Simulation summary

Compound; Symmetry; Functional; Result
ordered AlTe₀.₂₅Se₀.₅S₀.₂₅; #160; DFT (LDA); "volume of the conventional unit cell (hexagonal axes) 589.1 Å³; number of atoms in the cell 24"
CuZrP2; P4/nmm; MACE-MPA-0 (machine-learned potential); "cell volume 120.1 Å³; number of atoms in the cell 8; volume per atom 15.01 Å³"